Computed values

## Cd4OF6 in P42/nmc
r²SCAN results
Cd 4d electron count per atom (filled states): 10
occupied Cd 4d band centre relative to the VBM: -5.59 eV
O 2p electron count per atom (filled states): 5.3
occupied O 2p band centre relative to the VBM: -0.89 eV
F 2p electron count per atom (filled states): 5.8
occupied F 2p band centre relative to the VBM: -2.77 eV

## LaZnGa4 intermetallic in P6/mmm
r²SCAN results
La 5d electron count per atom (filled states): 2.3
DOS-weighted average of E − E_F over occupied La 5d states: -2.31 eV
La 4f electron count per atom (filled states): 0.2
DOS-weighted average of E − E_F over occupied La 4f states: -1.52 eV
Zn 3d electron count per atom (filled states): 10
DOS-weighted average of E − E_F over occupied Zn 3d states: -7.53 eV

## scandium rhodium arsenide Sc3Rh7As4 in C2/m
r²SCAN results
Sc 3d electron count per atom (filled states): 1.8
DOS-weighted average of E − E_F over occupied Sc 3d states: -2.54 eV
Rh 4d electron count per atom (filled states): 8.3
DOS-weighted average of E − E_F over occupied Rh 4d states: -2.97 eV
As 4s electron count per atom (filled states): 1.5
DOS-weighted average of E − E_F over occupied As 4s states: -12.65 eV

## magnesium nickel antimonide MgNi4Sb in F-43m
r²SCAN results
Ni 3d electron count per atom (filled states): 8.9
DOS-weighted average of E − E_F over occupied Ni 3d states: -1.83 eV
Sb 5s electron count per atom (filled states): 1.7
DOS-weighted average of E − E_F over occupied Sb 5s states: -10.33 eV
Sb 5p electron count per atom (filled states): 3.7
DOS-weighted average of E − E_F over occupied Sb 5p states: -4.93 eV

## Y3Ni4Ga4 intermetallic in I-43m
r²SCAN results
Ga 4p electron count per atom (filled states): 2.5
DOS-weighted average of E − E_F over occupied Ga 4p states: -2.65 eV

## LaCoO3 in R-3c
r²SCAN+U results
La 5d electron count per atom (filled states): 1.1
occupied La 5d band centre relative to the VBM: -2.72 eV
La 4f electron count per atom (filled states): 0.2
occupied La 4f band centre relative to the VBM: -1.80 eV
Co 3d electron count per atom (filled states): 7.0
occupied Co 3d band centre relative to the VBM: -2.74 eV

## Ba4GeSi in R-3m
r²SCAN results
Ba 5p electron count per atom (filled states): 6.0
occupied Ba 5p band centre relative to the VBM: -14.07 eV
Ge 4s electron count per atom (filled states): 1.7
occupied Ge 4s band centre relative to the VBM: -7.00 eV
Ge 4p electron count per atom (filled states): 4.4
occupied Ge 4p band centre relative to the VBM: -0.82 eV

## NaCl-type neptunium monoselenide
r²SCAN+rVV10 results
Np 6d electron count per atom (filled states): 2.3
Np 5f electron count per atom (filled states): 4.3
DOS-weighted average of E − E_F over occupied Np 5f states: -1.31 eV
Se 4p electron count per atom (filled states): 4.3
DOS-weighted average of E − E_F over occupied Se 4p states: -4.82 eV

## Zr2Co2In intermetallic in Cmmm
r²SCAN results
In 5p electron count per atom (filled states): 2.4
DOS-weighted average of E − E_F over occupied In 5p states: -2.50 eV

## HfZr2Au intermetallic in P4/mmm
r²SCAN results
Hf 5d electron count per atom (filled states): 3.0
DOS-weighted average of E − E_F over occupied Hf 5d states: -1.38 eV
Zr 4d electron count per atom (filled states): 3.1
DOS-weighted average of E − E_F over occupied Zr 4d states: -1.64 eV
Au 5d electron count per atom (filled states): 9.6
DOS-weighted average of E − E_F over occupied Au 5d states: -5.28 eV

## barium copper phosphide BaCuP in P63/mmc
r²SCAN results
Ba 5p electron count per atom (filled states): 6.0
DOS-weighted average of E − E_F over occupied Ba 5p states: -13.71 eV
Cu 3d electron count per atom (filled states): 9.8
DOS-weighted average of E − E_F over occupied Cu 3d states: -3.06 eV
P 3p electron count per atom (filled states): 4.7
DOS-weighted average of E − E_F over occupied P 3p states: -2.72 eV

## rubidium scandium neptunium sulfide Rb4ScNp3S8 in R-3m
r²SCAN+rVV10 results
Rb 4p electron count per atom (filled states): 6.0
occupied Rb 4p band centre relative to the VBM: -12.13 eV
Sc 3d electron count per atom (filled states): 1.5
Np 6d electron count per atom (filled states): 2.0
Np 5f electron count per atom (filled states): 4.2
occupied Np 5f band centre relative to the VBM: -0.74 eV